At the Boltzmann equation in r²SCAN+U, with K's mass set to 12 level, CuKO2 in Cmcm, #63 (temperature: 300, mass of: K, mass: 12.0) shows an average lattice thermal conductivity at 300 K (BTE, r2SCAN+U) with the atomic mass of one element changed of 7.94 W/(m K), a maximum directional κ_lat at T = 300 K from the phonon BTE with r²SCAN+U force constants and an artificial mass for one element of 17.38 W/(m K), a minimum over directions of the lattice thermal conductivity κl at 300 K from r2SCAN+U Boltzmann transport with mass substitution on one element of 2.38 W/(m K), a ratio of κph in the most conductive direction to that in the least conductive at 300 K with one element assigned a different mass (BTE, r2SCAN with Hubbard U) of 7.30, an average isotopically pure lattice thermal conductivity at 300 K (BTE, r2SCAN+U, atomic mass of one element modified) of 8.00 W/(m K) and a r2SCAN+U BTE mode-averaged phonon linewidth normalized by frequency at 300 K with mass substitution on one element of 2.83 %. At the Boltzmann equation in r²SCAN+U, with Sn's mass set to 47.9 level, ilmenite-type SnMnO3 (temperature: 300, mass of: Sn, mass: 47.9) (remark: without scattering by spins) shows an average lattice thermal conductivity at 300 K (BTE, r2SCAN+U) with the atomic mass of one element changed of 9.02 W/(m K), a maximum directional κ_lat at T = 300 K from the phonon BTE with r²SCAN+U force constants and an artificial mass for one element of 9.87 W/(m K), a minimum over directions of the lattice thermal conductivity κl at 300 K from r2SCAN+U Boltzmann transport with mass substitution on one element of 7.30 W/(m K), a ratio of κph in the most conductive direction to that in the least conductive at 300 K with one element assigned a different mass (BTE, r2SCAN with Hubbard U) of 1.35, an average isotopically pure lattice thermal conductivity at 300 K (BTE, r2SCAN+U, atomic mass of one element modified) of 9.04 W/(m K) and a κL along a at 300 K (r2SCAN+U BTE, one element's mass changed) of 9.87 W/(m K).